formula, symmetry, functional, cell volume (hexagonal axes) [Å³], number of formula units Z, volume per atom [Å³]
rhombohedral Ag2TaNbO6, R3, DFT (PBE), 375.6, 3, 12.52